DFT (r2SCAN) predicts that PrInO<sub>3</sub> perovskite has a highest polar longitudinal frequency of 618 cm-1.
DFT (r2SCAN) gives tetragonal MgZn<sub>2</sub>BeO<sub>4</sub> (I-42m) a highest polar longitudinal frequency of 805 cm-1.
r²SCAN and r²SCAN+rVV10 predicts that CdZn3Se4 (P-4m2) has a highest polar longitudinal frequency of 243 cm-1.
r²SCAN and r²SCAN+rVV10 predicts that Au2(SeO3)2(SeO4) (Cmc21) has a highest polar longitudinal frequency of 968 cm-1.
DFT (r2SCAN) gives Ca2LaSbO6 (P21/c) a highest polar longitudinal frequency of 702 cm-1.
r²SCAN and HSE06 gives triclinic AgZrF<sub>6</sub> (P-1) a highest polar longitudinal frequency of 646 cm-1.
r²SCAN and r²SCAN+rVV10 gives rhombohedral CdIn<sub>4</sub>P<sub>4</sub>S (R3m) a highest polar longitudinal frequency of 345 cm-1.
r²SCAN and HSE06 predicts that chalcocyanite (CuSO<sub>4</sub>) has a highest polar longitudinal frequency of 1294 cm-1.